With r2SCAN+rVV10, we obtain for the sodium phosphide NaP5 in No. 11 a net magnetic moment of 0.00 μB per formula unit. Calculations on the cobalt nickel silicide Co7NiSi16 in No. 225 with r2SCAN yield a net magnetic moment of 0.00 μB per formula unit. With HSE06, we obtain for ScIn5Al6O18 in Pmc21 a net magnetic moment of 0.00 μB per formula unit. With PBEsol, we obtain for KV2Br2Cl4 in No. 5 (remark: another spin order may be lower) a net magnetic moment of 5.00 μB per formula unit. With r2SCAN+rVV10, we obtain for the potassium cerium thorium selenide K3CeTh2Se6 in No. 12 a net magnetic moment of 0.00 μB per formula unit. With r2SCAN, we obtain for the yttrium magnesium silicide YMgSi in No. 139 a net magnetic moment of 0.00 μB per formula unit. Calculations on the Ba-Ir-Pt-Ga compound Ba2IrPtGa2 in No. 4 with r2SCAN+rVV10 yield a net magnetic moment of 0.00 μB per formula unit. Calculations on the Ta-Co-Ga compound TaCo6Ga in No. 225 with r2SCAN (remark: the magnetic order is undecided) yield a net magnetic moment of 0.00 μB per formula unit. Calculations on the hafnium titanium nitride Hf2TiN in No. 71 with r2SCAN yield a net magnetic moment of 0.00 μB per formula unit. With r2SCAN+U, we obtain for BaVCl3 in P21/m a net magnetic moment of 0.00 μB per formula unit. With r2SCAN+rVV10, we obtain for Hg2AsBr in No. 122 a net magnetic moment of 0.00 μB per formula unit. Calculations on the neodymium vanadium oxide NdVO3 in No. 11 with r2SCAN+U (remark: 4f moments left out) yield a net magnetic moment of 0.00 μB per formula unit.